Computed values

AgTe2Se (I4mm, no. 107); r2SCAN+rVV10; N(EF) with SOC: 0.28 per eV per atom